DFT (PBE) gives Fe2Hf3Ta2O13 [C2/m] a density of 7.36 g/cm³, an energy above competing phases of 125 meV/atom and a cohesive energy of 6.94 eV/atom.